Computed values

We ran r2SCAN+U on RbPuCl$_6$ (space group P$\bar{3}$1c) and found that its normalized first moment of the occupied Cl 3p projected density of states about the VBM is -1.12 eV.